First-principles data

* cuprite Cu2O, Cl_O–Zn_Cu center: HSE06 hybrid DFT (remark: Cl_O–Zn_Cu(+2) is lower with its parts further apart) binding energy (isolated defects minus complex) for Fermi level at the valence band maximum -0.83 eV
* CsNO2 in P3_121, #152, H_i defect, in equilibrium with the competing phases the host would decompose into: r²SCAN with HSE06 band edges ΔEf(q = +1) with the Fermi energy at the VBM 0.06 eV, ΔEf(q = 0) with the Fermi energy at the VBM 2.16 eV, ΔEf(q = -1) with the Fermi energy at the VBM 5.84 eV
* TaNdNaKO5 in P4/nmm, #129, N_O defect, 2c site (0.25, 0.25, 0.97), most favorable growth conditions for this defect: r²SCAN with HSE06 band edges formation energy (EF = Eg/2) 1.53 eV
* CoCsBr4 in I4_122, #98: r²SCAN+U+rVV10 energy above hull (E_hull) 182 meV per atom, calculated density 3.35 g/cc
* In0.8125Al0.1875Sb–InSb heterointerface on InSb(110): HSE06+SOC CBO (second layer relative to the first layer) -0.143 eV, VBO (first layer relative to the second layer) -0.0549 eV, calculated band gap Eg of the first layer 0.275 eV, calculated band gap Eg of the second layer 0.0771 eV
* Zn2GaPN4 in I-4, C on N's site: r²SCAN with HSE06 band edges number of unpaired electrons in the +1 charge state 2, number of unpaired electrons in the 0 charge state 1, number of unpaired electrons in the -1 charge state 0.00
* c-Si, Li_i–O_i center: HSE06 hybrid DFT binding energy (isolated defects minus complex) for Fermi level at the valence band maximum 0.40 eV, binding energy (isolated defects minus complex) for Fermi level in the middle of the gap 0.40 eV, binding energy (isolated defects minus complex) for Fermi level at the conduction band minimum 0.40 eV, binding energy (isolated defects minus complex) for neutral pair from neutral constituents 0.40 eV
* Al2GaV2 in C2/c, #15: r2SCAN meta-GGA magnitude of e²qQ/h at the Ga site 39.9 MHz, frequency of the uppermost Ga NQR line 20.2 MHz, principal EFG component Vzz at the Al site -2.11 ×10²¹ V/m², EFG asymmetry parameter η at the Al site 0.66, magnitude of e²qQ/h at the Al site 7.47 MHz, frequency of the uppermost Al NQR line 2.09 MHz